Simulation summary

crystal & symmetry & theory & result \\
\hline
Pt2 Se8 Sn1 V1 & P2/m & r²SCAN+rVV10 & unit cell volume (Z = 1) 267.8 Å³ \\
Nb1 O6 Sr2 Tl1 & R$\bar{3}$ & HSE06 hybrid DFT & conventional cell volume (hexagonal axes) 417.6 Å³; number of atoms in the cell 30 \\
Co1 Ni1 Si4 & P4/mmm & r2SCAN meta-GGA & unit-cell volume (Z = 1) 75.84 Å³; volume per atom 12.64 Å³ \\
Hg4 Mg1 S5 & R$\bar{3}$m & DFT (PBEsol) & unit cell volume (hexagonal axes) 594.4 Å³; number of formula units Z 3 \\
Ag1 Sc1 Se2 & C2/m & DFT (PBEsol) & volume of the unit cell (Z = 4) 359.0 Å³; volume per atom 22.44 Å³ \\
antiperovskite CdCNi$_3$ & Pm$\bar{3}$m & PET-OMat-S (machine-learned potential) & unit cell volume 57.32 Å³; number of atoms in the cell 5 \\
SrZnB2O5 & C2 & r2SCAN meta-GGA & unit-cell volume 212.8 Å³; number of formula units Z 2 \\
Ag1 Se4 Sn2 Y1 & P2/m & r²SCAN+rVV10 & unit cell volume 203.4 Å³; number of atoms in the cell 8; volume per atom 25.43 Å³ \\
K2 Li1 Na1 S1 Se1 & Pmm2 & r²SCAN+SOC & unit-cell volume 151.9 Å³; number of formula units Z 1 \\
LiTi2Al5 & I4/mmm & r2SCAN meta-GGA & unit-cell volume (Z = 2) 246.6 Å³ \\
Ga2 Os1 & Fddd & r²SCAN+rVV10 & volume of the conventional unit cell (Z = 8) 336.0 Å³ \\
AlB3N4 & Imm2 & PET-MAD-S 1.6+D3(BJ) (machine-learned potential) & conventional cell volume (Z = 2) 157.3 Å³ \\